Computed values

Formula & Symmetry & Functional & Result \\
\hline
TiPtAu & P4/nmm, tetragonal & PBEsol+DMFT & electronic heat capacity coefficient γ 3.447 mJ/(mol K²) \\
Fe$_3$Co & P4/mmm, tetragonal & r2SCAN & isochoric heat capacity (50 K) 9.6 J/(mol K); isochoric heat capacity (100 K) 43.2 J/(mol K); isochoric heat capacity (200 K) 78.8 J/(mol K); isochoric heat capacity (298 K) 89.6 J/(mol K); isochoric heat capacity (600 K) 97.2 J/(mol K); isochoric heat capacity (1000 K) 98.8 J/(mol K) \\